First-principles data

Within r²SCAN, WCrSi2 (space group P4mm, #99) is found to have a 11 component of the elastic stiffness tensor in Voigt notation of 350 GPa, a 12 component of the elastic stiffness tensor in Voigt notation of 168 GPa, a 13 component of the elastic stiffness tensor in Voigt notation of 179 GPa, a 33 component of the elastic stiffness tensor in Voigt notation of 443 GPa, a 44 component of the elastic stiffness tensor in Voigt notation of 217 GPa and a 66 component of the elastic stiffness tensor in Voigt notation of 205 GPa.

K2CaSn2S4 (space group C2/m, #12) was studied in HSE06, where its theoretical direct gap E_g^dir equals 1.66 eV, its theoretical energy gap including spin-orbit interaction equals 1.58 eV and its theoretical smallest direct gap including spin–orbit coupling (SOC) equals 1.64 eV.

CsAsTe2 (space group P21/c, #14) was studied in r²SCAN+rVV10, where its energy above the convex hull equals 32 meV atom⁻¹, its energy of cohesion equals 2.77 eV per atom, its volumetric mass density equals 5.03 g/cm3 and its ΔH_f (incl. SOC) equals -0.557 eV per atom.

Within PBEsol+DMFT, MnIrCu2 (space group I4/mmm, #139) is found to have a largest persistent d-electron local moment in the paramagnet of 3.625 Bohr magnetons and a largest instantaneous d-shell magnetic moment of 3.776 Bohr magnetons.

Sc2TaNbGe2 (space group P-4m2, #115) was studied in HISS+SOC, where its theoretical bandgap energy equals 0.00 eV.

BaBiCuSe3 (space group P21/m, #11) was studied in r²SCAN+rVV10, where its V/N equals 27.7 Å³ per atom.

Within r²SCAN shifted to the HSE06 gap, Gd3IO8 (space group Cmcm, #63) is found to have a static index of refraction (electronic only) of 2.01, a high-frequency dielectric constant of 4.06, a refractive index n (λ = 589 nm) of 2.05, a long-wavelength birefringence of 0.009, a refractive-index anisotropy at 589 nm of 0.009 and an Abbe number of 41.

The (10-11) surface of Mn2Ni3Si (space group P63/mmc) was studied in r²SCAN, where its specific surface energy equals 2.25 J/m2.